Simulation summary

Task: estimate the r²SCAN, of the electrons alone result for Sr$_{2}$NF (space group R$\bar{3}$m, #166).
Answer: n$_{max}$ − n$_{min}$ 0.171 and refractive index n 2.072

Task: estimate the r²SCAN, of the electrons alone, at long wavelengths result for Ba$_{2}$HfSe$_{4}$ (space group I4/mmm, #139).
Answer: n$_{max}$ − n$_{min}$ 0.179 and refractive index n 2.679